Computed values

- tetragonal Y$_{2}$TaPd$_{9}$ (P4/mmm): r2SCAN meta-GGA plasma frequency 3.24 eV, rms Fermi velocity 7.04 ×10⁵ m/s, resistivity times mean free path 34.4 ×10⁻¹⁶ Ω m², lowest plasma frequency 3.16 eV, highest plasma frequency 3.28 eV, resistivity times mean free path along best axis 31.6 ×10⁻¹⁶ Ω m²
- tetragonal Co$_{4}$Pt$_{5}$ (I4/mmm): PBEsol+DMFT largest lasting moment of a d shell in the paramagnet 1.221 μB, largest instantaneous moment of a d shell 1.781 μB, mass enhancement of the quasiparticles 2.482
- tetragonal BaSrAg$_{2}$S$_{2}$F$_{2}$ (P4mm): r2SCAN meta-GGA energy above hull 6 meV/atom, cohesive energy 4.42 eV/atom, density 5.64 g/cm³
- tetragonal Ag$_{2}$MgTiSe$_{4}$ (I$\bar{4}$), electron carriers: r2SCAN with spin–orbit coupling (remark: The undoped crystal's own electrons and holes change the coefficient by 10 μV/K or more up to 10¹⁸ per cm³ at 900 K, and the second set's often at heavier doping and lower temperature too. Those values hang on the gap, and on giving electrons and holes the same relaxation time. r2SCAN usually makes a gap too narrow. HSE06 gives these bands a gap of 2.02 eV) Seebeck coefficient at 300 K (doping 1e+18 per cm³) -610 μV/K, Seebeck coefficient at 300 K (doping 1e+19 per cm³) -413 μV/K, Seebeck coefficient at 300 K (doping 1e+20 per cm³) -227 μV/K, Seebeck coefficient at 300 K (doping 1e+21 per cm³) -73 μV/K
- Th2Mo2C3 (C2/m), (001) surface: r2SCAN meta-GGA surface energy 1.81 J/m²
- tetragonal Ta$_{2}$Fe (I4/mmm): r2SCAN meta-GGA absorption of a small sphere in water (400 to 700 nm) 10 μm²/μm³, absorption of a small sphere in water (700 to 1350 nm) 3.5 μm²/μm³
- Mg2NiZn (Imm2): r2SCAN meta-GGA permittivity at 633 nm (ε1) 5.5, permittivity at 633 nm (ε2) 23
- tetragonal Sr$_{3}$Ag$_{2}$Sc$_{2}$O$_{5}$S$_{2}$ (I4/mmm), hole carriers: r2SCAN with spin–orbit coupling Seebeck coefficient at 300 K (doping 1e+18 per cm³) 620 μV/K, Seebeck coefficient at 300 K (doping 1e+19 per cm³) 422 μV/K, Seebeck coefficient at 300 K (doping 1e+20 per cm³) 225 μV/K, Seebeck coefficient at 300 K (doping 1e+21 per cm³) 50 μV/K
- tetragonal CsKCuBrCl$_{6}$ (I$\bar{4}$m2): AM05 theoretical band gap 0.59 eV
- YCr2SiC (Cmcm): r2SCAN meta-GGA field gradient Vzz (Si) 1.56 ×10²¹ V/m², field gradient's asymmetry (Si) 0.24, field gradient Vzz (C) -3.27 ×10²¹ V/m², field gradient's asymmetry (C) 0.36
- rhombohedral La$_{3}$Pt$_{7}$Au$_{2}$ (R$\bar{3}$m): r2SCAN meta-GGA resistivity times mean free path along worst axis 26.7 ×10⁻¹⁶ Ω m²
- orthorhombic Mg$_{3}$HgSe$_{4}$ (Pmn2$_{1}$), for T = 300 K: r2SCAN+rVV10 frequency below which heat is carried (50%) 24 cm-1, frequency below which heat is carried (90%) 97 cm-1
- MnCoB2 (Pmc21): r2SCAN meta-GGA permittivity at 633 nm (ε1) -0.09, permittivity at 633 nm (ε2) 26
- Nb3Mo5 (Im-3m): r2SCAN meta-GGA absorption of a small sphere in water (400 to 700 nm) 11 μm²/μm³, absorption of a small sphere in water (700 to 1350 nm) 3.8 μm²/μm³
- triclinic CuAmW$_{2}$O$_{8}$ (P$\bar{1}$): r2SCAN meta-GGA energy above hull 7 meV/atom, cohesive energy 6.07 eV/atom, density 8.44 g/cm³, formation energy with spin-orbit coupling -2.338 eV/atom
- rhombohedral VCoNiSi$_{3}$ (R3m): HSE06 hybrid DFT volume 12.8 Å³ per atom
- (100)-oriented orthorhombic Tb$_{6}$Ni$_{2}$Hg surface (Immm), non-spin-polarized: r2SCAN meta-GGA work function 2.91 eV
- R-3c Al2O3(01-12) on F-43m BAs(110): r2SCAN+rVV10 work of separation 1.10 J/m², shortest distance across 1.50 Å, interface dipole -1.75 eV
- monoclinic CdBiSb (C2): r2SCAN+rVV10 interband ε2 (0.5 eV) 47, interband ε2 (0.75 eV) 38, interband ε2 (1 eV) 46, interband ε2 (1.25 eV) 49, interband ε2 (1.5 eV) 49, interband ε2 (2 eV) 39
- monoclinic FeAl$_{2}$Si$_{2}$ (C2/m): r2SCAN meta-GGA cohesive energy 4.30 eV/atom
- LaYZn2As2O2 (P4mm), Cr_Zn defect: r2SCAN with HSE06 band edges (remark: further charges may be stable) transition level above valence band (+1/0) 0.35 eV, transition level below conduction band (+1/0) 1.23 eV, transition level above valence band (0/-1) 0.54 eV, transition level below conduction band (0/-1) 1.03 eV
- NiB (Cmcm), dilute Zn solute: r2SCAN meta-GGA (remark: it replaces Ni; with a chemical potential of -0.49 eV for the replaced atom) heat of solution from its element 1.67 eV
- RbPt2S3 (R-3m), P on S's site: r2SCAN with HSE06 band edges emission width at 300 K (hole capture at charge -1) 0.34 eV
- K2ZrSi3O9 (P63/m), Zr on Si's site: HSE06 hybrid DFT transition level above valence band (0/-1) 5.95 eV, transition level below conduction band (0/-1) 0.73 eV, transition level above valence band (-1/-2) 6.29 eV, transition level below conduction band (-1/-2) 0.39 eV, transition level above valence band (-2/-3) 6.49 eV, transition level below conduction band (-2/-3) 0.18 eV
- RuSi4P4 (P1), P vacancy, site 1a at 0.16 0.02 0.32: HSE06 hybrid DFT (remark: further charges may be stable) transition level above valence band (+1/0) 1.03 eV, transition level below conduction band (+1/0) 1.21 eV, transition level above valence band (0/-1) 1.18 eV, transition level below conduction band (0/-1) 1.06 eV, transition level above valence band (-1/-3) 1.78 eV, transition level below conduction band (-1/-3) 0.46 eV
- monoclinic C$_{18}$H$_{16}$N$_{2}$S$_{3}$ (C2/c): r2SCAN+rVV10 mean electron effective mass 6.10 electron masses
- amorphous Ge33Sb19Te48: r2SCAN+rVV10 (remark: a learned potential made the glass) density 5.689 g/cm³, Young's modulus 28.514 GPa, mean coordination 2.933, mean bond length 2.769 Å, formation energy 0.058 eV/atom
- MnIrSi (P-62m): r2SCAN meta-GGA magnetisation 1.09 T, spin polarisation at Fermi level -38 %
- NbC8 (P6/mmm), double counting: fixed, bands: pbesol, kelvin: 600: PBEsol+DMFT at 600 K with a fixed double counting, paramagnetic paramagnet's gap by DMFT 0.0 eV, mass enhancement by DMFT 1.50, electronic heat capacity coefficient γ by DMFT, per formula unit 13.0 mJ/(mol K²), paramagnet's largest lasting local moment along one axis by DMFT 0.60 μB, largest instantaneous local moment along one axis by DMFT 1.72 μB
- MgCrO4·5H2O (P-1): r2SCAN+rVV10 and r2SCAN strongest infrared line 3439 cm-1, strongest infrared line's intensity 2524 km/mol, total infrared intensity 20090 km/mol, highest polar longitudinal frequency 3672 cm-1
- hexagonal Ru$_{3}$Ga (P6$_{3}$/mmc): DFT (PBEsol) volume 13.5 Å³ per atom
- triclinic C$_{12}$H$_{10}$Br$_{2}$O$_{3}$ (P$\bar{1}$): HSE06 hybrid DFT theoretical least direct gap 4.24 eV, theoretical band gap with spin-orbit coupling 4.19 eV